Calculated properties

formula & space group & functional & conventional cell volume (36 atoms) [Å³] \\
\hline
InZr2SiN5 & P2/c & r2SCAN & 445.3 \\